We ran PBE+U on tetragonal scheelite bismuth vanadate (remark: of the electrons alone, at long wavelengths) and found that its optical refractive index is 2.63 and its birefringence Δn is 0.209. Experimentally, BiVO4 (phase not stated) has a refractive index of 2.45 (single crystal, at 670 nm, mean refractive index). When Pt(111)/Nb2O5(111) is calculated with r2SCAN+rVV10 with HSE06 band edges, the φBn is 1.22 eV. We ran HSE06 hybrid DFT on monoclinic InTeSe3 (space group P21/m, #11) and found that its computed electronic band gap is 0.00 eV. We ran r2SCAN meta-GGA on a complex of a vacancy on the As sublattice and As-site O (VAs–OAs) in zinc-blende aluminum arsenide (space group F-43m, #216) (remark: the host may rearrange around O_As–v_As(-1); O_As–v_As(-2) can rearrange into a lower defect; O_As–v_As can rearrange into a lower defect; at or just beyond a band edge in HSE06) and found that its (2-/-) thermodynamic transition level above the valence band edge is 2.03 eV. When tetragonal Zr-Nb-Pd compound Zr3NbPd2 (space group P4/mmm, #123) is calculated with r2SCAN meta-GGA, the number of 4d electrons per zirconium atom in filled states is 3.0, the DOS-weighted average of E − EF over occupied Zr 4d states is -2.01 eV, the number of 4d electrons per niobium atom in filled states is 4.3, the DOS-weighted average of E − EF over occupied Nb 4d states is -1.57 eV, the number of 4d electrons per palladium atom in filled states is 9.2 and the DOS-weighted average of E − EF over occupied Pd 4d states is -3.72 eV. We ran r2SCAN meta-GGA on tetragonal Zr2P3S (space group P4mm, #99) and found that its bulk modulus B0 is 134 GPa. When orthorhombic vanadium nickel antimonide V3NiSb5 (space group Pmma, #51) is calculated with r2SCAN+rVV10, the enthalpy of formation is -0.15 eV/atom. We ran HSE06 hybrid DFT on NiRh2O6 (space group P-31m) and found that its computed electronic band gap is 0.00 eV. When the 119Sn Mössbauer spectrum of orthorhombic Nb-Ru-Sn compound Nb2Ru3Sn (space group Cmmm, #65) is calculated with r2SCAN meta-GGA, the Sn isomer shift relative to CaSnO3 or SnO2 is 1.33 mm/s, the QS(Sn) is -0.61 mm/s, the zz component of the Sn electric-field-gradient tensor in its principal axis system is 7.00 ×10²¹ V/m² and the asymmetry parameter of the electric field gradient at Sn is 0.51. We ran r2SCAN-L on orthorhombic Fe-Ni compound FeNi5 (space group Cmmm, #65) and found that its N(E) within ~0.4 eV of EF is 0.903 states/eV per atom, its spin polarisation of the electronic states near the Fermi level is -65.01 % and its largest local spin magnetic moment μ_spin is 2.907 μ_B. When hexagonal SrCuAs(10-12) deposited on tetragonal Pb2ZrTiO6(100) [perovskite (110)] is calculated with r2SCAN+rVV10 with HSE06 band edges, the valence-band offset (SrCuAs minus Pb2ZrTiO6) is 2.43 eV. We ran r2SCAN meta-GGA on Sc2ZnC (space group P4/nmm) and found that its magnetic moment per atom is 0.00 μB/atom. When orthorhombic SnBrI (space group Pnma, #62) (+0.5% biaxial strain in the (001) plane) is calculated with DFT-LDA, the average electron effective mass is 0.40 mₑ. When trigonal Ga4N3Sb (space group P3m1, #156) is calculated with r2SCAN meta-GGA, the cell volume per atom is 15.6 A^3/atom. We ran HSE06 hybrid DFT on monoclinic potassium sodium ruthenium fluoride K2NaRuF6 (space group P21/c, #14) and found that its computed electronic band gap is 2.72 eV. When triclinic barium hafnium selenide BaHfSe3 (space group P-1, #2) is calculated with r2SCAN+rVV10, the energy above hull (E_hull) is 43 meV per atom, the cohesive energy is 5.30 eV/atom, the density ρ is 6.48 g cm⁻³ and the energy of formation including the spin-orbit interaction is -1.899 eV/atom. We ran r2SCAN meta-GGA on orthorhombic Ba4GaSbO8 (space group Cmmm, #65) and found that its enthalpy of formation is -2.59 eV/atom. We ran WC on monoclinic Ga3Al2PAs4 (010) (space group Cm, #8) (6.0 Å film) (remark: doubtful: it includes the strain energy of another functional's geometry) and found that its specific surface energy is 0.85 J m⁻². When Sr2AlVO6 (space group Fm-3m) is calculated with r2SCAN meta-GGA, the first-neighbor distance r(V–O) is 1.88 angstrom, the first-neighbor distance r(Al–O) is 1.91 angstrom and the first-neighbor distance r(Sr–O) is 2.68 angstrom. We ran r2SCAN+U+rVV10 on trigonal sodium plutonium vanadium chloride NaPuVCl6 (space group P-31c, #163) and found that its magnetic moment per atom is 0.33 μB/atom. We ran r2SCAN meta-GGA on CaTi2O4 (space group Cmcm) and found that its elastic shear modulus is 98 GPa and its Young's modulus (Y) is 252 GPa. We ran r2SCAN shifted to the HSE06 gap on KBeMnS3 (space group Cmcm) and found that its long-wavelength refractive index is 2.39, its ε∞ is 5.70, its refractive index n (λ = 589 nm) is 2.75, its long-wavelength refractive-index anisotropy is 0.377, its birefringence Δn at 589 nm is 0.876 and its direct-transition absorption onset at α = 1 × 10⁴ cm⁻¹ is 2.17 eV. When a vacancy on the H sublattice (VH) in monoclinic C22H34Cu2I2O4S4 (space group C2/m, #12) (site 8j at 0.19 0.2 0.02) is calculated with r2SCAN+rVV10 with HSE06 band edges, the ZPL for capture of a valence-band hole (initial charge state -1) is 3.24 eV, the relaxation energy E_rel (hole capture, initial charge -1) is 0.86 eV, the mean energy of the phonons coupled to hole capture by a centre of charge -1 is 116 meV, the HR factor S, lower limit (h⁺ capture, charge state -1) is 7.4, the classical activation barrier to radiationless hole capture at a centre of charge -1 is 1.65 eV and the peak photon energy emitted if hole capture by the -1 charge state is radiative is 2.38 eV. We ran r2SCAN+rVV10 on monoclinic C10H16BrCuN4S2 (space group C2/c, #15) and found that its enthalpy of formation is -0.11 eV/atom. We ran DFT (PBEsol) on tetragonal Cu-Zn-Sn compound Cu12Zn3Sn (space group P4/mmm, #123) (on the lattice of Ag12Zn3Sn) and found that its average nearest-neighbor distance ⟨dNN⟩ is 2.635 angstrom and its ⟨dNN⟩ (Cu site, 12-fold coordination) is 2.863 angstrom. We ran r2SCAN meta-GGA on hexagonal Sc-Hf-Zn compound Sc2HfZn6 (space group P6/mmm, #191) and found that its spectral reflectance R(λ) at 450 nm is 40 %, its spectral reflectance R(λ) at 550 nm is 47 %, its spectral reflectance R(λ) at 633 nm is 55 % and its spectral reflectance R(λ) at 650 nm is 56 %. When hexagonal La-Ni-Pt-Zn compound La3Ni2PtZn3 (space group P-62m, #189) is calculated with r2SCAN meta-GGA, the La 5d PDOS at EF (states/eV/La atom) is 0.99, the La 4f PDOS at EF (states/eV/La atom) is 0.14, the Ni 3d PDOS at EF (states/eV/Ni atom) is 0.34, the Pt 5d PDOS at EF (states/eV/Pt atom) is 0.21 and the Zn 3d PDOS at EF (states/eV/Zn atom) is 0.009. We ran r2SCAN meta-GGA on orthorhombic aluminum tantalum oxide AlTa3O9 (space group Pmc21, #26) and found that its computed electronic band gap is 3.43 eV. When amorphous Si0.84Ba0.06B0.05La0.05OxNy (N/(N+O) = 0.22) is calculated with r2SCAN+rVV10 (remark: a learned potential made the glass), the Cahill minimum lattice thermal conductivity at 300 K is 1.0 W m⁻¹ K⁻¹, the high-temperature k_min from the Cahill model is 1.2 W m⁻¹ K⁻¹, the longitudinal acoustic (LA) sound velocity vLA is 5.84 km s⁻¹ and the vT is 3.34 km s⁻¹. We ran r2SCAN+rVV10 with HSE06 band edges on a K interstitial (K_{i}) in antifluorite potassium telluride (in the growth that favours it most) and found that its defect formation energy at the valence band maximum (q = +1) is -2.29 eV and its defect formation energy at the valence band maximum (q = 0) is 0.56 eV. When holes in half-Heusler HfPdSn (space group F-43m) is calculated with r2SCAN with spin–orbit coupling (remark: The undoped crystal's own electrons and holes change the coefficient by 10 μV/K or more up to 10¹⁹ per cm³ at 600 K and up to 10²⁰ at 900 K, and the second set's often at heavier doping and lower temperature too. Those values, of which some even have their sign reversed, hang on the gap, and on giving electrons and holes the same relaxation time. HSE06 gives these bands a gap of 0.57 eV), the thermoelectric power (TEP) at 300 K with doping of 1e+18 per cubic centimetre is 581 uV/K, the thermoelectric power (TEP) at 300 K with doping of 1e+19 per cubic centimetre is 384 uV/K, the thermoelectric power (TEP) at 300 K with doping of 1e+20 per cubic centimetre is 194 uV/K and the thermoelectric power (TEP) at 300 K with doping of 1e+21 per cubic centimetre is 53 uV/K. We ran r2SCAN meta-GGA on orthorhombic magnesium platinum oxide Mg2PtO4 (space group Imma, #74) and found that its cell volume per atom is 11.1 A^3/atom.